DFT results

## Na2CuAs (Cmcm)
r²SCAN + spin-orbit coupling results
remark: The undoped crystal's own electrons and holes change the coefficient by 10 μV/K or more up to 10¹⁹ per cm³ at 900 K, and the second set's often at heavier doping and lower temperature too. Those values hang on the gap, and on giving electrons and holes the same relaxation time. r2SCAN usually makes a gap too narrow. HSE06 gives these bands a gap of 1.27 eV
intrinsic a-axis conductivity normalised by the relaxation time τ at 600 K: 0.00076 ×10¹⁸ per Ω m s
intrinsic a-axis conductivity normalised by the relaxation time τ at 900 K: 0.024 ×10¹⁸ per Ω m s
relaxation-time-normalized electrical conductivity of the undoped crystal parallel to the b axis at 600 K: 0.00093 ×10¹⁸ per Ω m s
relaxation-time-normalized electrical conductivity of the undoped crystal parallel to the b axis at 900 K: 0.033 ×10¹⁸ per Ω m s
intrinsic electrical conductivity in the c direction divided by the relaxation time at 600 K: 0.0043 ×10¹⁸ per Ω m s
intrinsic electrical conductivity in the c direction divided by the relaxation time at 900 K: 0.14 ×10¹⁸ per Ω m s

## AgCuIn2Te4 (I-4)
r²SCAN + spin-orbit coupling results
remark: The undoped crystal's own electrons and holes change the coefficient by 10 μV/K or more up to 10¹⁸ per cm³ at 600 K and up to 10¹⁹ at 900 K, and the second set's often at heavier doping and lower temperature too. Those values, of which some even have their sign reversed, hang on the gap, and on giving electrons and holes the same relaxation time. r2SCAN usually makes a gap too narrow. HSE06 gives these bands a gap of 0.75 eV
intrinsic conductivity per unit relaxation time (σ/τ) at T = 300 K: 0.0034 ×10¹⁸ per Ω m s
intrinsic conductivity per unit relaxation time (σ/τ) at T = 600 K: 0.15 ×10¹⁸ per Ω m s
intrinsic conductivity per unit relaxation time (σ/τ) at T = 900 K: 0.62 ×10¹⁸ per Ω m s

## SrP3 (No. 12)
r²SCAN + spin-orbit coupling results
remark: The undoped crystal's own electrons and holes change the coefficient by 10 μV/K or more up to 10¹⁸ per cm³ at 600 K and up to 10¹⁹ at 900 K, and the second set's often at heavier doping and lower temperature too. Those values, of which some even have their sign reversed, hang on the gap, and on giving electrons and holes the same relaxation time. r2SCAN usually makes a gap too narrow. HSE06 gives these bands a gap of 0.96 eV
undoped electrical conductivity normalised by relaxation time τ (third principal axis, 300 K): 8.4e-06 ×10¹⁸ per Ω m s
undoped electrical conductivity normalised by relaxation time τ (third principal axis, 600 K): 0.011 ×10¹⁸ per Ω m s
undoped electrical conductivity normalised by relaxation time τ (third principal axis, 900 K): 0.14 ×10¹⁸ per Ω m s

## AgInSeS (Cc)
HSE06 + spin-orbit coupling results
intrinsic conductivity per unit relaxation time (σ/τ) at T = 900 K: 0.0026 ×10¹⁸ per Ω m s

## ordered Cd0.5Zn0.5Se (No. 31)
HSE06 + spin-orbit coupling results
intrinsic a-axis conductivity normalised by the relaxation time τ at 900 K: 6.8e-05 ×10¹⁸ per Ω m s
relaxation-time-normalized electrical conductivity of the undoped crystal parallel to the b axis at 900 K: 5.9e-05 ×10¹⁸ per Ω m s
intrinsic electrical conductivity in the c direction divided by the relaxation time at 900 K: 6.5e-05 ×10¹⁸ per Ω m s

## PdSr2F6 (No. 64)
r²SCAN + spin-orbit coupling results
remark: The holes are so heavy that they may hop rather than move in bands, which the calculation assumes
relaxation-time-normalized electrical conductivity of the undoped crystal parallel to the b axis at 900 K: 1.4e-05 ×10¹⁸ per Ω m s
intrinsic electrical conductivity in the c direction divided by the relaxation time at 900 K: 1.5e-05 ×10¹⁸ per Ω m s

## HfAg2Ba2Se5 (No. 12)
r²SCAN + spin-orbit coupling results
remark: The undoped crystal's own electrons and holes change the coefficient by 10 μV/K or more up to 10¹⁸ per cm³ at 600 K and up to 10¹⁹ at 900 K, and the second set's often at heavier doping and lower temperature too. Those values, of which some even have their sign reversed, hang on the gap, and on giving electrons and holes the same relaxation time. r2SCAN usually makes a gap too narrow. HSE06 gives these bands a gap of 0.85 eV
undoped electrical conductivity normalised by relaxation time τ (third principal axis, 300 K): 0.00012 ×10¹⁸ per Ω m s
undoped electrical conductivity normalised by relaxation time τ (third principal axis, 600 K): 0.022 ×10¹⁸ per Ω m s
undoped electrical conductivity normalised by relaxation time τ (third principal axis, 900 K): 0.16 ×10¹⁸ per Ω m s

## Cd4TeSe2S (No. 121)
r²SCAN + spin-orbit coupling results
remark: The undoped crystal's own electrons and holes change the coefficient by 10 μV/K or more up to 10¹⁸ per cm³ at 900 K, and the second set's often at heavier doping and lower temperature too. Those values hang on the gap, and on giving electrons and holes the same relaxation time. r2SCAN usually makes a gap too narrow. HSE06 gives these bands a gap of 1.43 eV
intrinsic conductivity per unit relaxation time (σ/τ) at T = 600 K: 0.00019 ×10¹⁸ per Ω m s
intrinsic conductivity per unit relaxation time (σ/τ) at T = 900 K: 0.0099 ×10¹⁸ per Ω m s

## HfAg2TeO6 (No. 146)
r²SCAN + spin-orbit coupling results
remark: The undoped crystal's own electrons and holes change the coefficient by 10 μV/K or more up to 10¹⁹ per cm³ at 900 K, and the second set's often at heavier doping and lower temperature too. Those values, of which some even have their sign reversed, hang on the gap, and on giving electrons and holes the same relaxation time. r2SCAN usually makes a gap too narrow. HSE06 gives these bands a gap of 2.31 eV
intrinsic a-axis conductivity normalised by the relaxation time τ at 900 K: 0.019 ×10¹⁸ per Ω m s
intrinsic electrical conductivity in the c direction divided by the relaxation time at 900 K: 0.016 ×10¹⁸ per Ω m s

## GeP2Se6 (No. 146)
HSE06 + spin-orbit coupling results
intrinsic conductivity per unit relaxation time (σ/τ) at T = 600 K: 0.00053 ×10¹⁸ per Ω m s
intrinsic conductivity per unit relaxation time (σ/τ) at T = 900 K: 0.023 ×10¹⁸ per Ω m s

## ordered Sr0.2Ca0.8Te (No. 139)
HSE06 + spin-orbit coupling results
intrinsic conductivity per unit relaxation time (σ/τ) at T = 900 K: 2.7e-05 ×10¹⁸ per Ω m s

## AuCu3S2 (No. 1)
r²SCAN + spin-orbit coupling results
remark: The undoped crystal's own electrons and holes change the coefficient by 10 μV/K or more up to 10¹⁸ per cm³ at 600 K and up to 10¹⁹ at 900 K, and the second set's often at heavier doping and lower temperature too. Those values, of which some even have their sign reversed, hang on the gap, and on giving electrons and holes the same relaxation time. r2SCAN usually makes a gap too narrow. HSE06 gives these bands a gap of 1.12 eV
electrical conductivity per relaxation time σ/τ of the undoped material in its most conductive direction at 300 K: 0.00016 ×10¹⁸ per Ω m s
electrical conductivity per relaxation time σ/τ of the undoped material in its most conductive direction at 600 K: 0.056 ×10¹⁸ per Ω m s
electrical conductivity per relaxation time σ/τ of the undoped material in its most conductive direction at 900 K: 0.51 ×10¹⁸ per Ω m s
σ/τ (no doping, second principal direction, T = 300 K): 0.00012 ×10¹⁸ per Ω m s
σ/τ (no doping, second principal direction, T = 600 K): 0.042 ×10¹⁸ per Ω m s
σ/τ (no doping, second principal direction, T = 900 K): 0.39 ×10¹⁸ per Ω m s

## SnScSe3 (No. 36)
r²SCAN + spin-orbit coupling results
remark: The undoped crystal's own electrons and holes change the coefficient by 10 μV/K or more up to 10²¹ per cm³ at 300 K, up to 10²¹ at 600 K and up to 10²¹ at 900 K, and the second set's often at heavier doping and lower temperature too. Those values, of which some even have their sign reversed, hang on the overlap, and on giving electrons and holes the same relaxation time. r2SCAN can close a real gap. HSE06 gives these bands no gap
intrinsic a-axis conductivity normalised by the relaxation time τ at 300 K: 120 ×10¹⁸ per Ω m s
intrinsic a-axis conductivity normalised by the relaxation time τ at 600 K: 120 ×10¹⁸ per Ω m s
intrinsic a-axis conductivity normalised by the relaxation time τ at 900 K: 120 ×10¹⁸ per Ω m s
relaxation-time-normalized electrical conductivity of the undoped crystal parallel to the b axis at 300 K: 4.0 ×10¹⁸ per Ω m s
relaxation-time-normalized electrical conductivity of the undoped crystal parallel to the b axis at 600 K: 4.0 ×10¹⁸ per Ω m s
relaxation-time-normalized electrical conductivity of the undoped crystal parallel to the b axis at 900 K: 4.1 ×10¹⁸ per Ω m s

## Au2Tl2P2Se6 (No. 12)
r²SCAN + spin-orbit coupling results
remark: The undoped crystal's own electrons and holes change the coefficient by 10 μV/K or more up to 10¹⁸ per cm³ at 900 K, and the second set's often at heavier doping and lower temperature too. Those values hang on the gap, and on giving electrons and holes the same relaxation time. r2SCAN usually makes a gap too narrow. HSE06 gives these bands a gap of 1.55 eV
electrical conductivity per relaxation time σ/τ of the undoped material in its most conductive direction at 600 K: 0.00028 ×10¹⁸ per Ω m s
electrical conductivity per relaxation time σ/τ of the undoped material in its most conductive direction at 900 K: 0.019 ×10¹⁸ per Ω m s
σ/τ (no doping, second principal direction, T = 600 K): 0.00015 ×10¹⁸ per Ω m s
σ/τ (no doping, second principal direction, T = 900 K): 0.0091 ×10¹⁸ per Ω m s
undoped electrical conductivity normalised by relaxation time τ (third principal axis, 600 K): 0.00011 ×10¹⁸ per Ω m s
undoped electrical conductivity normalised by relaxation time τ (third principal axis, 900 K): 0.0071 ×10¹⁸ per Ω m s

## Ag2HgSnTe3S (Cm)
r²SCAN + spin-orbit coupling results
remark: The undoped crystal's own electrons and holes change the coefficient by 10 μV/K or more up to 10¹⁸ per cm³ at 300 K, up to 10¹⁹ at 600 K and up to 10²⁰ at 900 K, and the second set's often at heavier doping and lower temperature too. Those values, of which some even have their sign reversed, hang on the gap, and on giving electrons and holes the same relaxation time. r2SCAN usually makes a gap too narrow. HSE06 gives these bands a gap of 0.43 eV
undoped electrical conductivity normalised by relaxation time τ (third principal axis, 300 K): 0.043 ×10¹⁸ per Ω m s
undoped electrical conductivity normalised by relaxation time τ (third principal axis, 600 K): 0.58 ×10¹⁸ per Ω m s
undoped electrical conductivity normalised by relaxation time τ (third principal axis, 900 K): 2.0 ×10¹⁸ per Ω m s

## LiGaSi (F-43m)
HSE06 + spin-orbit coupling results
intrinsic conductivity per unit relaxation time (σ/τ) at T = 300 K: 0.00011 ×10¹⁸ per Ω m s
intrinsic conductivity per unit relaxation time (σ/τ) at T = 600 K: 0.065 ×10¹⁸ per Ω m s
intrinsic conductivity per unit relaxation time (σ/τ) at T = 900 K: 0.70 ×10¹⁸ per Ω m s

## Y2LaN3 (No. 12)
r²SCAN + spin-orbit coupling results
remark: The undoped crystal's own electrons and holes change the coefficient by 10 μV/K or more up to 10¹⁸ per cm³ at 600 K and up to 10¹⁹ at 900 K, and the second set's often at heavier doping and lower temperature too. Those values, of which some even have their sign reversed, hang on the gap, and on giving electrons and holes the same relaxation time. r2SCAN usually makes a gap too narrow. HSE06 gives these bands a gap of 1.04 eV
undoped electrical conductivity normalised by relaxation time τ (third principal axis, 300 K): 3.5e-05 ×10¹⁸ per Ω m s
undoped electrical conductivity normalised by relaxation time τ (third principal axis, 600 K): 0.043 ×10¹⁸ per Ω m s
undoped electrical conductivity normalised by relaxation time τ (third principal axis, 900 K): 0.58 ×10¹⁸ per Ω m s

## CaAg6F8 (R-3)
r²SCAN + spin-orbit coupling results
remark: The undoped crystal's own electrons and holes change the coefficient by 10 μV/K or more up to 10¹⁸ per cm³ at 600 K and up to 10¹⁹ at 900 K, and the second set's often at heavier doping and lower temperature too. Those values, of which some even have their sign reversed, hang on the gap, and on giving electrons and holes the same relaxation time. r2SCAN usually makes a gap too narrow. HSE06 gives these bands a gap of 2.36 eV; The holes are so heavy that they may hop rather than move in bands, which the calculation assumes
intrinsic a-axis conductivity normalised by the relaxation time τ at 600 K: 0.00071 ×10¹⁸ per Ω m s
intrinsic a-axis conductivity normalised by the relaxation time τ at 900 K: 0.037 ×10¹⁸ per Ω m s
intrinsic electrical conductivity in the c direction divided by the relaxation time at 600 K: 0.00060 ×10¹⁸ per Ω m s
intrinsic electrical conductivity in the c direction divided by the relaxation time at 900 K: 0.031 ×10¹⁸ per Ω m s

## AlWB MAB phase
HSE06 + spin-orbit coupling results
intrinsic a-axis conductivity normalised by the relaxation time τ at 300 K: 360 ×10¹⁸ per Ω m s
intrinsic a-axis conductivity normalised by the relaxation time τ at 600 K: 370 ×10¹⁸ per Ω m s
intrinsic a-axis conductivity normalised by the relaxation time τ at 900 K: 380 ×10¹⁸ per Ω m s
relaxation-time-normalized electrical conductivity of the undoped crystal parallel to the b axis at 300 K: 74 ×10¹⁸ per Ω m s
relaxation-time-normalized electrical conductivity of the undoped crystal parallel to the b axis at 600 K: 75 ×10¹⁸ per Ω m s
relaxation-time-normalized electrical conductivity of the undoped crystal parallel to the b axis at 900 K: 76 ×10¹⁸ per Ω m s

## IrBiP (P21/c)
HSE06 + spin-orbit coupling results
undoped electrical conductivity normalised by relaxation time τ (third principal axis, 300 K): 0.00027 ×10¹⁸ per Ω m s
undoped electrical conductivity normalised by relaxation time τ (third principal axis, 600 K): 0.064 ×10¹⁸ per Ω m s
undoped electrical conductivity normalised by relaxation time τ (third principal axis, 900 K): 0.52 ×10¹⁸ per Ω m s

## ordered Bi2Te1.5Se1.5 (No. 160)
r²SCAN + spin-orbit coupling results
remark: The undoped crystal's own electrons and holes change the coefficient by 10 μV/K or more up to 10¹⁹ per cm³ at 300 K, up to 10²⁰ at 600 K and up to 10²⁰ at 900 K, and the second set's often at heavier doping and lower temperature too. Those values hang on the gap, and on giving electrons and holes the same relaxation time. r2SCAN usually makes a gap too narrow. HSE06 gives these bands a gap of 0.17 eV
intrinsic a-axis conductivity normalised by the relaxation time τ at 300 K: 0.21 ×10¹⁸ per Ω m s
intrinsic a-axis conductivity normalised by the relaxation time τ at 600 K: 1.7 ×10¹⁸ per Ω m s
intrinsic a-axis conductivity normalised by the relaxation time τ at 900 K: 3.9 ×10¹⁸ per Ω m s

## Au2BaSe2 (No. 141)
r²SCAN + spin-orbit coupling results
intrinsic conductivity per unit relaxation time (σ/τ) at T = 900 K: 0.00056 ×10¹⁸ per Ω m s

## NbO2 (No. 12)
HSE06 + spin-orbit coupling results
intrinsic conductivity per unit relaxation time (σ/τ) at T = 300 K: 0.0058 ×10¹⁸ per Ω m s
intrinsic conductivity per unit relaxation time (σ/τ) at T = 600 K: 0.37 ×10¹⁸ per Ω m s
intrinsic conductivity per unit relaxation time (σ/τ) at T = 900 K: 1.7 ×10¹⁸ per Ω m s

## CaLa2Te4 (I-42d)
HSE06 + spin-orbit coupling results
intrinsic a-axis conductivity normalised by the relaxation time τ at 900 K: 0.00043 ×10¹⁸ per Ω m s
intrinsic electrical conductivity in the c direction divided by the relaxation time at 900 K: 0.00039 ×10¹⁸ per Ω m s

## Y3NTe3 (No. 14)
r²SCAN + spin-orbit coupling results
electrical conductivity per relaxation time σ/τ of the undoped material in its most conductive direction at 900 K: 0.0029 ×10¹⁸ per Ω m s
σ/τ (no doping, second principal direction, T = 900 K): 0.0018 ×10¹⁸ per Ω m s
undoped electrical conductivity normalised by relaxation time τ (third principal axis, 900 K): 0.0013 ×10¹⁸ per Ω m s

## CdHgOSe (No. 29)
r²SCAN + spin-orbit coupling results
remark: The undoped crystal's own electrons and holes change the coefficient by 10 μV/K or more up to 10²⁰ per cm³ at 300 K, up to 10²¹ at 600 K and up to 10²¹ at 900 K, and the second set's often at heavier doping and lower temperature too. Those values, of which some even have their sign reversed, hang on the overlap, and on giving electrons and holes the same relaxation time. r2SCAN can close a real gap. HSE06 gives these bands a gap of 0.16 eV
intrinsic a-axis conductivity normalised by the relaxation time τ at 300 K: 2.7 ×10¹⁸ per Ω m s
intrinsic a-axis conductivity normalised by the relaxation time τ at 600 K: 4.6 ×10¹⁸ per Ω m s
intrinsic a-axis conductivity normalised by the relaxation time τ at 900 K: 6.9 ×10¹⁸ per Ω m s
relaxation-time-normalized electrical conductivity of the undoped crystal parallel to the b axis at 300 K: 1.8 ×10¹⁸ per Ω m s
relaxation-time-normalized electrical conductivity of the undoped crystal parallel to the b axis at 600 K: 3.7 ×10¹⁸ per Ω m s
relaxation-time-normalized electrical conductivity of the undoped crystal parallel to the b axis at 900 K: 6.1 ×10¹⁸ per Ω m s

## ScAgSn (P-62m)
r²SCAN + spin-orbit coupling results
remark: The undoped crystal's own electrons and holes change the coefficient by 10 μV/K or more up to 10²¹ per cm³ at 300 K, up to 10²¹ at 600 K and up to 10²¹ at 900 K, and the second set's often at heavier doping and lower temperature too. Those values, of which some even have their sign reversed, hang on the overlap, and on giving electrons and holes the same relaxation time. r2SCAN can close a real gap. HSE06 gives these bands no gap
intrinsic conductivity per unit relaxation time (σ/τ) at T = 300 K: 48 ×10¹⁸ per Ω m s
intrinsic conductivity per unit relaxation time (σ/τ) at T = 600 K: 49 ×10¹⁸ per Ω m s
intrinsic conductivity per unit relaxation time (σ/τ) at T = 900 K: 52 ×10¹⁸ per Ω m s

## In3Sc2YSe6 (No. 12)
r²SCAN + spin-orbit coupling results
remark: The undoped crystal's own electrons and holes change the coefficient by 10 μV/K or more up to 10¹⁸ per cm³ at 600 K and up to 10¹⁹ at 900 K, and the second set's often at heavier doping and lower temperature too. Those values hang on the gap, and on giving electrons and holes the same relaxation time. r2SCAN usually makes a gap too narrow
electrical conductivity per relaxation time σ/τ of the undoped material in its most conductive direction at 300 K: 0.00075 ×10¹⁸ per Ω m s
electrical conductivity per relaxation time σ/τ of the undoped material in its most conductive direction at 600 K: 0.18 ×10¹⁸ per Ω m s
electrical conductivity per relaxation time σ/τ of the undoped material in its most conductive direction at 900 K: 1.3 ×10¹⁸ per Ω m s
σ/τ (no doping, second principal direction, T = 300 K): 0.00034 ×10¹⁸ per Ω m s
σ/τ (no doping, second principal direction, T = 600 K): 0.081 ×10¹⁸ per Ω m s
σ/τ (no doping, second principal direction, T = 900 K): 0.60 ×10¹⁸ per Ω m s

## Sn4RuMg (No. 140)
r²SCAN + spin-orbit coupling results
remark: The undoped crystal's own electrons and holes change the coefficient by 10 μV/K or more up to 10²¹ per cm³ at 300 K, up to 10²¹ at 600 K and up to 10²¹ at 900 K, and the second set's often at heavier doping and lower temperature too. Those values, of which some even have their sign reversed, hang on the overlap, and on giving electrons and holes the same relaxation time. HSE06 gives these bands no gap
intrinsic a-axis conductivity normalised by the relaxation time τ at 300 K: 56 ×10¹⁸ per Ω m s
intrinsic a-axis conductivity normalised by the relaxation time τ at 600 K: 58 ×10¹⁸ per Ω m s
intrinsic a-axis conductivity normalised by the relaxation time τ at 900 K: 61 ×10¹⁸ per Ω m s
intrinsic electrical conductivity in the c direction divided by the relaxation time at 300 K: 250 ×10¹⁸ per Ω m s
intrinsic electrical conductivity in the c direction divided by the relaxation time at 600 K: 290 ×10¹⁸ per Ω m s
intrinsic electrical conductivity in the c direction divided by the relaxation time at 900 K: 320 ×10¹⁸ per Ω m s

## Sb4Se3 (No. 166)
HSE06 + spin-orbit coupling results
intrinsic a-axis conductivity normalised by the relaxation time τ at 300 K: 33 ×10¹⁸ per Ω m s
intrinsic a-axis conductivity normalised by the relaxation time τ at 600 K: 30 ×10¹⁸ per Ω m s
intrinsic a-axis conductivity normalised by the relaxation time τ at 900 K: 30 ×10¹⁸ per Ω m s

## Ca3BN3 (No. 123)
r²SCAN + spin-orbit coupling results
remark: The undoped crystal's own electrons and holes change the coefficient by 10 μV/K or more up to 10¹⁸ per cm³ at 900 K, and the second set's often at heavier doping and lower temperature too. Those values hang on the gap, and on giving electrons and holes the same relaxation time. r2SCAN usually makes a gap too narrow. HSE06 gives these bands a gap of 1.32 eV
intrinsic a-axis conductivity normalised by the relaxation time τ at 600 K: 0.0014 ×10¹⁸ per Ω m s
intrinsic a-axis conductivity normalised by the relaxation time τ at 900 K: 0.042 ×10¹⁸ per Ω m s
intrinsic electrical conductivity in the c direction divided by the relaxation time at 600 K: 0.0012 ×10¹⁸ per Ω m s
intrinsic electrical conductivity in the c direction divided by the relaxation time at 900 K: 0.034 ×10¹⁸ per Ω m s

## Bi2Pd4Zr3Sb2 (No. 121)
HSE06 + spin-orbit coupling results
intrinsic a-axis conductivity normalised by the relaxation time τ at 300 K: 3.7e-05 ×10¹⁸ per Ω m s
intrinsic a-axis conductivity normalised by the relaxation time τ at 600 K: 0.025 ×10¹⁸ per Ω m s
intrinsic a-axis conductivity normalised by the relaxation time τ at 900 K: 0.27 ×10¹⁸ per Ω m s
intrinsic electrical conductivity in the c direction divided by the relaxation time at 300 K: 6.8e-06 ×10¹⁸ per Ω m s
intrinsic electrical conductivity in the c direction divided by the relaxation time at 600 K: 0.0070 ×10¹⁸ per Ω m s
intrinsic electrical conductivity in the c direction divided by the relaxation time at 900 K: 0.13 ×10¹⁸ per Ω m s